We ran MACE-MPA-0 (machine-learned potential) on YSc3O6 (yttrium scandium oxide) [R-3] and found that its unit-cell volume (hexagonal axes) is 406.2 Å³ and its number of atoms in the cell is 30.